First-principles data

When rhombohedral Sc3Rh4Sb (R-3m, #166) is calculated with r2SCAN meta-GGA, the enthalpy of formation is -0.95 eV/atom. When Ba2Sr2IrS6 (R32) is calculated with MACE-MPA-0 (machine-learned potential), the enthalpy of formation is -1.54 eV/atom. When rhombohedral ordered Mg0.8Zn0.2S (R3m, #160) is calculated with AM05, the enthalpy of formation is -1.20 eV/atom. When orthorhombic K2AgZnBr5 (Cmc21, #36) is calculated with r²SCAN+rVV10, the enthalpy of formation is -1.32 eV/atom. We ran AM05 on cubic Laves phase LaRu2 and found that its enthalpy of formation is -0.04 eV/atom. When tetragonal Hf4CN (I41md, #109) is calculated with HSE06 hybrid DFT (remark: doubtful: it includes the strain energy of another functional's geometry), the enthalpy of formation is -1.01 eV/atom. We ran r2SCAN meta-GGA on orthorhombic Zn3S2Se (Cmc21, #36) and found that its enthalpy of formation is -0.94 eV/atom. When rhombohedral ordered RbMo0.5W0.5Cl6 (R-3m, #166) is calculated with r2SCAN meta-GGA, the enthalpy of formation is -1.38 eV/atom. When cubic MnCoRuGe (F-43m, #216) is calculated with r2SCAN meta-GGA, the enthalpy of formation is -0.25 eV/atom. We ran r2SCAN meta-GGA on Y4PtGe8 (Pmm2) and found that its enthalpy of formation is -0.71 eV/atom. We ran BEEF-vdW on Pt5Au (Cmmm) and found that its enthalpy of formation is 0.04 eV/atom. When monoclinic Ru3Ge (P21/m, #11) is calculated with r2SCAN meta-GGA, the enthalpy of formation is -0.08 eV/atom. We ran r²SCAN+U on monoclinic CuHfO3 (P21/c, #14) and found that its enthalpy of formation is -2.54 eV/atom. We ran r2SCAN meta-GGA on tetragonal Sr2Pd3CuSn4 (P-4m2, #115) and found that its enthalpy of formation is -0.64 eV/atom. We ran r2SCAN meta-GGA on orthorhombic Ni3Cu3Sn2 (Pmmm, #47) and found that its enthalpy of formation is -0.03 eV/atom. We ran r2SCAN meta-GGA on orthorhombic NdNi4B (Imma, #74) and found that its enthalpy of formation is -0.40 eV/atom.